AlNi2Ti2 (space group P4_2/mnm, tetragonal); DFT-r2SCAN; plasma frequency: 3.11 eV; rms Fermi velocity: 2.96 ×10⁵ m/s; resistivity times mean free path: 15.6 ×10⁻¹⁶ Ω m²; lowest plasma frequency: 2.20 eV; highest plasma frequency: 4.40 eV; resistivity times mean free path along best axis: 8.23 ×10⁻¹⁶ Ω m²
Zn9La2Ca (space group R-3m, rhombohedral); DFT-r2SCAN; plasma frequency: 4.37 eV; rms Fermi velocity: 5.11 ×10⁵ m/s; resistivity times mean free path: 13.9 ×10⁻¹⁶ Ω m²; lowest plasma frequency: 4.34 eV; highest plasma frequency: 4.42 eV; resistivity times mean free path along best axis: 13.6 ×10⁻¹⁶ Ω m²
RhNbBaAs2 (space group I-4m2, tetragonal); DFT-r2SCAN; plasma frequency: 1.93 eV; rms Fermi velocity: 2.42 ×10⁵ m/s; resistivity times mean free path: 33.8 ×10⁻¹⁶ Ω m²; lowest plasma frequency: 1.31 eV; highest plasma frequency: 2.17 eV; resistivity times mean free path along best axis: 27.9 ×10⁻¹⁶ Ω m²
Ti4Nb2Ge3N3 (space group C2/c); DFT-r2SCAN; plasma frequency: 3.98 eV; rms Fermi velocity: 4.11 ×10⁵ m/s; resistivity times mean free path: 14.4 ×10⁻¹⁶ Ω m²; lowest plasma frequency: 2.74 eV; highest plasma frequency: 4.51 eV; resistivity times mean free path along best axis: 11.6 ×10⁻¹⁶ Ω m²
FeNi9Si2 (space group P4/mmm); DFT-r2SCAN; plasma frequency: 2.69 eV; rms Fermi velocity: 2.54 ×10⁵ m/s; resistivity times mean free path: 23.0 ×10⁻¹⁶ Ω m²; lowest plasma frequency: 2.25 eV; highest plasma frequency: 2.89 eV; resistivity times mean free path along best axis: 20.3 ×10⁻¹⁶ Ω m²
Pr2Mo2C3 (space group P21/c); DFT-r2SCAN; plasma frequency: 1.94 eV; rms Fermi velocity: 2.55 ×10⁵ m/s; resistivity times mean free path: 35.6 ×10⁻¹⁶ Ω m²; lowest plasma frequency: 1.75 eV; highest plasma frequency: 2.22 eV; resistivity times mean free path along best axis: 28.1 ×10⁻¹⁶ Ω m²
Y2Au4Zn (space group C2/m); DFT-r2SCAN; plasma frequency: 4.06 eV; rms Fermi velocity: 5.62 ×10⁵ m/s; resistivity times mean free path: 18.0 ×10⁻¹⁶ Ω m²; lowest plasma frequency: 3.09 eV; highest plasma frequency: 4.93 eV; resistivity times mean free path along best axis: 12.9 ×10⁻¹⁶ Ω m²
Sc6GeSi2Se3 (space group C2/m, monoclinic); DFT-r2SCAN; plasma frequency: 2.53 eV; rms Fermi velocity: 5.59 ×10⁵ m/s; resistivity times mean free path: 44.2 ×10⁻¹⁶ Ω m²; lowest plasma frequency: 2.28 eV; highest plasma frequency: 2.69 eV; resistivity times mean free path along best axis: 39.5 ×10⁻¹⁶ Ω m²
InPt5Pd6 (space group Cmmm, orthorhombic); DFT-r2SCAN; plasma frequency: 4.84 eV; rms Fermi velocity: 3.45 ×10⁵ m/s; resistivity times mean free path: 8.82 ×10⁻¹⁶ Ω m²; lowest plasma frequency: 4.38 eV; highest plasma frequency: 5.29 eV; resistivity times mean free path along best axis: 7.71 ×10⁻¹⁶ Ω m²
ErPt2Si (space group Pnma); DFT-r2SCAN; plasma frequency: 2.91 eV; rms Fermi velocity: 3.97 ×10⁵ m/s; resistivity times mean free path: 24.3 ×10⁻¹⁶ Ω m²; lowest plasma frequency: 2.34 eV; highest plasma frequency: 3.17 eV; resistivity times mean free path along best axis: 20.0 ×10⁻¹⁶ Ω m²
Al2ZnPt2NiZr3 (space group Amm2, orthorhombic); DFT-r2SCAN; plasma frequency: 3.38 eV; rms Fermi velocity: 3.52 ×10⁵ m/s; resistivity times mean free path: 19.0 ×10⁻¹⁶ Ω m²; lowest plasma frequency: 1.28 eV; highest plasma frequency: 5.43 eV; resistivity times mean free path along best axis: 8.13 ×10⁻¹⁶ Ω m²
PtMgSr (space group Pnma, orthorhombic); DFT-r2SCAN; plasma frequency: 3.73 eV; rms Fermi velocity: 6.39 ×10⁵ m/s; resistivity times mean free path: 24.1 ×10⁻¹⁶ Ω m²; lowest plasma frequency: 3.36 eV; highest plasma frequency: 4.06 eV; resistivity times mean free path along best axis: 19.8 ×10⁻¹⁶ Ω m²
VRh3Zn2 (space group Cmmm); DFT-r2SCAN; plasma frequency: 2.10 eV; rms Fermi velocity: 2.41 ×10⁵ m/s; resistivity times mean free path: 32.0 ×10⁻¹⁶ Ω m²; lowest plasma frequency: 1.90 eV; highest plasma frequency: 2.26 eV; resistivity times mean free path along best axis: 25.9 ×10⁻¹⁶ Ω m²
In2Au2Ag7 (space group C2/m, monoclinic); DFT-r2SCAN; plasma frequency: 6.45 eV; rms Fermi velocity: 10.2 ×10⁵ m/s; resistivity times mean free path: 12.7 ×10⁻¹⁶ Ω m²; lowest plasma frequency: 6.32 eV; highest plasma frequency: 6.60 eV; resistivity times mean free path along best axis: 12.3 ×10⁻¹⁶ Ω m²
Au2Pd5V (space group I4/mmm, tetragonal); DFT-r2SCAN; plasma frequency: 3.24 eV; rms Fermi velocity: 3.37 ×10⁵ m/s; resistivity times mean free path: 17.5 ×10⁻¹⁶ Ω m²; lowest plasma frequency: 3.11 eV; highest plasma frequency: 3.30 eV; resistivity times mean free path along best axis: 16.6 ×10⁻¹⁶ Ω m²
Pt3La2 (space group Cmce, orthorhombic); DFT-r2SCAN; plasma frequency: 2.17 eV; rms Fermi velocity: 2.99 ×10⁵ m/s; resistivity times mean free path: 34.9 ×10⁻¹⁶ Ω m²; lowest plasma frequency: 1.92 eV; highest plasma frequency: 2.54 eV; resistivity times mean free path along best axis: 25.6 ×10⁻¹⁶ Ω m²